DFT results

| crystal | symmetry | theory | result |
|---|---|---|---|
| Pnma LaGaO3(100) on Pm-3m SrTiO3(110) | - | r2SCAN+rVV10 | work per unit area to separate the interface into two free surfaces 3.07 J/m^2; minimum interfacial distance 1.95 Å; interface dipole potential step ΔV 0.0497 eV |
| Sr3SiO | Pnma | r2SCAN+rVV10 | hull distance 0.0 meV per atom; cohesive energy E_c 4.23 eV atom⁻¹; crystal density 4.03 g cm⁻³ |
| Sc2Fe | C2/m | r²SCAN | scandium 3d density of states at the Fermi energy per eV per scandium atom 0.70; iron 3d density of states at the Fermi energy per eV per iron atom 0.45 |
| Tl2Sc2PaS6 | C2/m | r2SCAN+rVV10 shifted to the HSE06 gap | calculated absorption onset energy minus bandgap 0.02 eV; photon energy hν at the 10 per micron onset of direct absorption 1.81 eV; absorption coefficient at 589 nm from direct transitions 2.2 per μm; ideal solar cell efficiency for a 0.5 μm thick absorber with direct absorption only 26.2 % |